SCAN run on RhMoNbTa (space group P4mm) finished: cell volume = 64.68 Å³, number of formula units Z = 1, volume per atom = 16.17 Å³
MACE-MPA-0+D3(BJ) (machine-learned potential) run on Mg5CdO6 (space group Cm) finished: unit cell volume (24 atoms) = 300.6 Å³
DFT-r2SCAN run on Zn2HgMgS4 (space group Cm) finished: volume of the conventional unit cell = 349.2 Å³, number of atoms in the cell = 16
PET-MAD-S 1.6 (machine-learned potential) run on ZnAl5 (space group P-6m2) finished: unit cell volume = 94.91 Å³, number of formula units Z = 1
vdW-DF-cx run on Sn2AuNi5 (space group Amm2) finished: unit-cell volume = 217.6 Å³, number of formula units Z = 2
PET-MAD-S 1.6 (machine-learned potential) run on beta-tungsten carbide finished: unit-cell volume (8 atoms) = 82.74 Å³
DFT-r2SCAN run on SnIn3Ni2O8 (space group C2/m) finished: unit-cell volume = 351.4 Å³, number of atoms in the cell = 28
SevenNet-0 (machine-learned potential) run on AuLaAs (space group P3m1) (remark: doubtful) finished: volume of the unit cell (Z = 1) = 72.66 Å³, volume per atom = 24.22 Å³